First-principles data

Calculations on PaP2 in P4/nmm with r2SCAN+rVV10 yield a cell volume (6 atoms) of 116.4 Å³.
With DFT (r2SCAN), we obtain for Ti6N7 in Cmmm a cell volume of 297.4 Å³, a number of atoms in the cell of 26 and a volume per atom of 11.44 Å³.
Calculations on Cu3Ga4AlO12 in Cm with DFT (r2SCAN) yield a volume of the unit cell (40 atoms) of 408.4 Å³.
With r2SCAN+rVV10, we obtain for TiSi2C3 in P3m1 a volume of the conventional unit cell (Z = 1) of 63.70 Å³.
Calculations on Sc3H2FBr3I3 in Cm with vdW-DF2 yield a volume of the conventional unit cell (Z = 2) of 583.2 Å³.
With RPBE, we obtain for MgCdZn2O4 in Pm a unit cell volume of 110.4 Å³, a number of formula units Z of 1 and a volume per atom of 13.80 Å³.
With r2SCAN+rVV10, we obtain for Cs2La4Te5 in P-3m1 a conventional cell volume (Z = 1) of 463.4 Å³.
Calculations on β-Si3N4 with DFT (r2SCAN) yield a conventional cell volume (Z = 2) of 145.5 Å³.
Calculations on Sr2MgAg in P4mm with rVV10 yield a conventional cell volume of 133.0 Å³ and a number of formula units Z of 1.
With DFT (r2SCAN), we obtain for Bi3ScO6 in R-3 a volume of the conventional unit cell (hexagonal axes, Z = 6) of 963.0 Å³ and a volume per atom of 16.05 Å³.
Calculations on BeB4S7 in C2 with DFT (r2SCAN) yield a conventional cell volume (Z = 2) of 337.4 Å³ and a volume per atom of 14.06 Å³.
Calculations on CdPbSSe in P-6m2 with rev-vdW-DF2 yield a unit cell volume of 205.7 Å³ and a number of atoms in the cell of 8.
Calculations on C8H16MnN6O8 in P2_1/c with r2SCAN+rVV10 yield a unit-cell volume of 759.7 Å³, a number of formula units Z of 2 and a volume per atom of 9.740 Å³.
Calculations on CoPt2Fe2 in I4mm with hybrid DFT (HSE06) yield a volume of the unit cell of 136.4 Å³ and a number of formula units Z of 2.
Calculations on Ba2Ag5LaSe5S in Cm with PET-OMat-S (machine-learned potential) yield a unit cell volume of 747.6 Å³ and a number of atoms in the cell of 28.
With DFT (r2SCAN), we obtain for Dy3SiS2 in Immm a cell volume V of 268.2 Å³, a number of atoms in the cell of 12 and a volume per atom of 22.35 Å³.
Calculations on CdAlSbTe in R3m with r2SCAN+rVV10 yield a volume of the conventional unit cell (hexagonal axes, 12 atoms) of 378.7 Å³ and a volume per atom of 31.56 Å³.
Calculations on NiSn4 in I4/mmm with DFT-PBEsol yield a volume of the unit cell of 232.5 Å³, a number of formula units Z of 2 and a volume per atom of 23.25 Å³.
Calculations on Li5Se in P-62m with DFT (r2SCAN) yield a unit-cell volume of 104.6 Å³ and a number of atoms in the cell of 6.
Calculations on Sn2PtS6 in P-3m1 with r2SCAN+D3(BJ) yield a cell volume V of 193.3 Å³ and a number of atoms in the cell of 9.
Calculations on Hf4C2AsSe in P-6m2 with DFT (r2SCAN) yield a volume of the conventional unit cell of 126.0 Å³ and a number of atoms in the cell of 8.
Calculations on KAu2Bi4 in P4_2/mnm with r2SCAN+rVV10 yield a unit cell volume (Z = 2) of 406.3 Å³.
With r2SCAN+U+rVV10, we obtain for CaCu3MnTc3O12 in R-3 a volume of the conventional unit cell (hexagonal axes, Z = 3) of 611.4 Å³.
Calculations on rhombohedral B4C with HSE06+D3 yield a unit cell volume (hexagonal axes, Z = 9) of 323.6 Å³ and a volume per atom of 7.190 Å³.